Calculated properties

## La2Ni3Ge (space group P-6m2, hexagonal)
r²SCAN results
volume of the unit cell (6 atoms): 120.7 Å³

## ZnIn3AsSe4 (space group P1, triclinic)
HSE06 results
volume of the unit cell: 254.5 Å³
number of formula units Z: 1

## VCoB3 (space group Cmcm)
r²SCAN results
volume of the unit cell: 154.0 Å³
number of formula units Z: 4

## Pb3C2Ge (space group P3m1, trigonal)
MACE-MPA-0 (machine-learned potential) results
volume of the unit cell (6 atoms): 135.4 Å³

## BaYAs (space group I4/mmm, tetragonal)
PBE results
volume of the unit cell: 349.5 Å³
number of formula units Z: 4

## TaReSi4 (space group C2/m, monoclinic)
PBE results
volume of the unit cell (12 atoms): 166.6 Å³

## FeCo2Ni (space group P4/mmm, tetragonal)
LDA results
volume of the unit cell (Z = 1): 40.57 Å³
volume per atom: 10.14 Å³

## C26H30N12O8 (space group P-1, triclinic)
r²SCAN+rVV10 results
volume of the unit cell: 676.4 Å³
number of atoms in the cell: 76